DFT results

At the r2SCAN level, BaCuErS<sub>3</sub> (space group Cmcm) shows an energy of formation of -2.00 eV/atom. At the r2SCAN level, Ba<sub>4</sub>Ca<sub>3</sub> (space group I4/mmm) shows an energy of formation of 0.01 eV/atom.